Simulation summary

Mo3O2S6 (P321) by r2SCAN+D4 => unit cell volume 199.8 Å³, number of formula units Z 1